Calculated properties

Q: What does r2SCAN give for the (101̄) facet of NiV₉O₁₅ (P1̄)?
A: The surface formation energy is 1.37 J m⁻².

Task: estimate the LDA result for the (110) facet of Sc₄GeTe₄ (C2/m) (film thickness 7.6 Å) (remark: doubtful: it includes the strain energy of another functional's geometry).
Answer: surface formation energy 1.10 J m⁻²

Task: estimate the r2SCAN result for the (111) surface of CoCu6Ga3 (P4/mmm).
Answer: surface formation energy 1.32 J m⁻²

Q: What does r2SCAN give for the (001) facet of Bi₂Si₂O₇ (C2/m) (top layer half a layer of Bi, then 3 O)?
A: The surface formation energy is 0.52 J m⁻².

Q: What does r2SCAN give for the (1̄11) facet of Sn₃W₂O₉ (P1̄)?
A: The surface formation energy is 0.30 J m⁻².

Q: What does PBEsol give for the (010) facet of CdHg₂Se₃ (Cc) (film thickness 13.0 Å)?
A: The surface formation energy is 0.26 J m⁻².

Q: What does r2SCAN give for the (100) surface of SnF4 (I41/amd) (ending in F over SnF2)?
A: The surface formation energy is 0.28 J m⁻².

Q: What does HSE12 give for the (100) facet of Pd₈InAl₂ (C2/m) (film thickness 6.4 Å) (remark: doubtful: it includes the strain energy of another functional's geometry)?
A: The surface formation energy is 1.65 J m⁻².